AgBaTe₃Y (space group Cmcm, No. 63) was studied in r2SCAN+rVV10, where its bulk modulus equals 41 GPa.
trisodium phosphate (space group R3c, No. 161) was studied in r²SCAN, where its static permittivity equals 7.2.